crystal & space group & theory & C33 [GPa] & C44 [GPa] & νH & vL (polycrystal) [km/s] & vt (polycrystal) [km/s] & Debye temperature (elastic) [K] \\
\hline
LiGeP & R3m, no. 160 & PBEsol & 51.09 & 15.10 & 0.242 & 4.919 & 2.871 & 358.7 \\